Calculated properties

Calculations on Bi2 Li3 Sc1 [#164] (lattice fixed to that of Li<sub>3</sub>TbBi<sub>2</sub>) with DFT-PBEsol yield a lowest optical phonon at the zone centre (negative if imaginary) of 63.52 cm⁻¹. Calculations on Ge11 Sn3 [#160] with PET-OMAD-S (machine-learned potential) (remark: metallic, and in good metals electrons carry most of the heat; the lattice part leaves out scattering by electrons, so may be too high) yield a lowest optical phonon at the zone centre (negative if imaginary) of 26.57 cm⁻¹, a mean lattice thermal conductivity at 300 K of 11.11 W/(m K), a lattice thermal conductivity across the c axis at 300 K of 12.43 W/(m K), a lattice thermal conductivity along the c axis at 300 K of 8.466 W/(m K) and a mean lattice thermal conductivity at 300 K with a single isotope of each element of 11.76 W/(m K). With DFT-r2SCAN, we obtain for Si2 Ti2 V1 [#127] (under uniaxial strain of -0.5% in the [110] direction) a lowest optical phonon at the zone centre (negative if imaginary) of 148.6 cm⁻¹. Calculations on C<sub>2</sub>H<sub>7</sub>N<sub>3</sub>Se<sub>2</sub> [#2] with rVV10 yield a lowest optical phonon at the zone centre (negative if imaginary) of 35.50 cm⁻¹.